formula; symmetry; system; functional; remark; result
tetragonal NaAgIn2Se4; I-4, #82; -; r2SCAN meta-GGA; -; formation enthalpy -0.76 eV per atom
hexagonal ScPdGe; P-62m, #189; neutral Ge vacancy, Wyckoff position 1a at (0, 0, 0), Ge-rich limit; r2SCAN meta-GGA; -; "E_f (unrelaxed) 1.99 eV; ΔM_tot 0.0 μB"
rhombohedral YScIn2O6; R3, #146; -; r2SCAN meta-GGA; -; electron effective mass m* 0.41 m_0
Ba2CaCr2O6; I4/mmm; -; vdW-DF-cx; -; maximum local spin moment 2.696 μB
Y3Mg3Pd2Au; P-62m; -; r2SCAN meta-GGA; -; "imaginary dielectric function ε_2 (interband only) at 0.5 eV 85; imaginary dielectric function ε_2 (interband only) at 0.75 eV 60; imaginary dielectric function ε_2 (interband only) at 1 eV 38; imaginary dielectric function ε_2 (interband only) at 1.25 eV 21; imaginary dielectric function ε_2 (interband only) at 1.5 eV 17; imaginary dielectric function ε_2 (interband only) at 2 eV 16"
tetragonal Ti2PdPb; P4/nmm, #129; -; r2SCAN meta-GGA; -; formation enthalpy -0.24 eV per atom
rhombohedral SnGeIn4Se8; R3m, #160; -; AM05; doubtful: it includes the strain energy of another functional's geometry; formation enthalpy -0.38 eV per atom
Cs2KTlF6; C2/m; -; r2SCAN meta-GGA; -; "average partial charge on cesium by Bader partitioning 0.92 e; average partial charge on potassium by Bader partitioning 0.89 e; average partial charge on thallium by Bader partitioning 1.90 e; average partial charge on fluorine by Bader partitioning -0.77 e"
monoclinic RbCaCoBr5; C2/c, #15; -; r²SCAN+U+rVV10 shifted to the HSE06 gap; -; "n(0) 1.72; electronic contribution to the dielectric constant 2.97; refractive index at a wavelength of 589 nm 1.76; long-wavelength Δn 0.025; birefringence Δn at 589 nm 0.028; ν_d 32"
trigonal Cs2TcF6(0001) surface; P-3m1, #164; top layer Cs, then 3 F; r2SCAN meta-GGA; -; μ_loc (topmost Tc atoms) 1.72 μB
monoclinic ScZrRu; C2/m, #12; -; r2SCAN meta-GGA; -; "Zr–Ru nearest-neighbor distance 2.67 Å; Sc–Ru nearest-neighbor distance 2.81 Å"
tetragonal RbRh2As2; I4/mmm, #139; -; r2SCAN meta-GGA; -; magnetic moment 0.00 Bohr magnetons per atom
monoclinic Sr2Pt6GaGe; C2/m, #12; -; r2SCAN meta-GGA; -; "average QTAIM atomic volume of Sr 18.7 Å^3; average QTAIM atomic volume of Pt 24.0 Å^3; average QTAIM atomic volume of Ga 13.7 Å^3; average QTAIM atomic volume of Ge 14.6 Å^3"
monoclinic Ca2Rh2Zn(100) surface; C2/c, #15; 14.1-Å-thick slab; vdW-DF3-opt2; -; work function φ 3.36 eV
tetragonal Ag6CuSe4; I-42m, #121; -; r2SCAN meta-GGA; -; "Cu–Se nearest-neighbor distance 2.65 Å; Ag–Se nearest-neighbor distance 2.74 Å"
orthorhombic indium tantalate (InTaO4); Cmmm, #65; uniaxial strain ε = +1% along [100]; DD-RSH-CAM; -; computed band-gap energy 4.97 eV